Within DFT-r2SCAN, orthorhombic Mg₃PN (Pnma, #62) is found to have an average Mg Bader charge of 1.67 e, an average P Bader charge of -2.48 e and an average N Bader charge of -2.52 e.